First-principles data

According to PET-OMat-S (machine-learned potential), VAlCSi (No. 160) has a volume of the conventional unit cell (hexagonal axes) of 143.5 Å³ and a number of atoms in the cell of 12.

According to LDA, CSe2 (No. 64) has a volume of the conventional unit cell (12 atoms) of 290.8 Å³.

At the SevenNet-l3i5 (machine-learned potential) level, Sc4VP5 (Immm) shows a volume of the conventional unit cell of 359.3 Å³, a number of formula units Z of 2 and a volume per atom of 17.97 Å³.

At the GGA-PBEsol level, Ir2PdLi3 (Cmmm) shows a volume of the unit cell of 147.1 Å³, a number of formula units Z of 2 and a volume per atom of 12.26 Å³.